First-principles data

Within r²SCAN, B6P (R-3m) is found to have a phonon-induced slope of Eg(T) at 300 K without thermal expansion of -0.19 meV/K, an electron-phonon zero-point renormalization of the band gap (fixed lattice) of -156 meV and a phonon-induced band gap shift at 300 K (fixed lattice, including zero-point motion) of -178 meV.
orthorhombic perovskite ScAlO3 was studied in r²SCAN, where its dE_g/dT at 300 K equals -0.59 meV/K, its zero-point renormalization of the band gap equals -682 meV, its vibrational correction to the energy gap at 300 K including zero-point motion equals -764 meV, its thermal shift of the energy gap on going from 0 to 300 K equals -82 meV and its mean optical dielectric constant equals 4.10.
CaF2 (Fm-3m) was studied in r²SCAN, where its phonon-induced slope of Eg(T) at 300 K without thermal expansion equals -1.28 meV/K, its electron-phonon zero-point renormalization of the band gap (fixed lattice) equals -723 meV and its phonon-induced band gap shift at 300 K (fixed lattice, including zero-point motion) equals -912 meV.
Within r²SCAN, wurtzite ZnTe (P63mc) is found to have a slope of Eg(T) at 300 K from lattice expansion alone of -0.17 meV/K, a ΔEg from zero-point lattice expansion of -23 meV and an implicit (lattice dilation) shift of Eg at 300 K from its static-lattice value of -58 meV.
Within r²SCAN, Al4SbAs3 (P-43m) is found to have a phonon-induced slope of Eg(T) at 300 K without thermal expansion of -0.35 meV/K, an electron-phonon zero-point renormalization of the band gap (fixed lattice) of -67 meV and a phonon-induced band gap shift at 300 K (fixed lattice, including zero-point motion) of -138 meV.